We ran r²SCAN on hexagonal AlTi₆Sb₂ (P6̄2m) and found that its average interband contribution to Im(ε) in the 800–2500 nm range is 42.

When Cs3Tl3CuBr8 (C2/m) is calculated with r2SCAN+rVV10, the Cu–Br nearest-neighbor distance is 2.45 angstrom, the Tl–Br nearest-neighbor distance is 3.25 angstrom and the Cs–Br nearest-neighbor distance is 3.48 angstrom.

When Sr2AuAl6Si4 (R-3m) is calculated with r²SCAN, the Sr-4d N(EF) per eV per Sr atom is 0.086, the Au-5d N(EF) per eV per Au atom is 0.030, the Al-3p N(EF) per eV per Al atom is 0.093 and the Si-3p N(EF) per eV per Si atom is 0.17.

When monoclinic Mn₂Al₃Si₃O₁₄H₃ (P2₁/m) is calculated with r²SCAN, the spin magnetic moment μS on the manganese atom is 4.25 μ_B.

When tetragonal SnMnNa₂S₄ (I4̄) is calculated with HSE (remark: doubtful: it relaxed to a cell whose proportions differ from the given one's by over 8%), the formation energy per atom is -1.01 eV/atom.

We ran r²SCAN on ScTaCoRu (F-43m) and found that its magnetic moment per atom is 0.26 μ_B/atom.

When triclinic C₄H₅BrClN₃ (P1̄) (under biaxial strain of +4.5% in the (001) plane) is calculated with r2SCAN+rVV10, the electron effective mass is 3.18 m_0.

When double perovskite IrSm₂LiO₆ is calculated with r²SCAN, the electron effective mass mn* (density of states) is 4.1 m_0, the conduction band effective density of states Nc at room temperature is 2.1e+20 per cm³, the CB1–CB2 separation within the CBM spin channel is 0.00 eV, the hole eff. mass is 9.7 m_0, the density-of-states mass md* for holes is 9.7 m_0 and the VB effective density of states at room temperature is 7.5e+20 per cm³.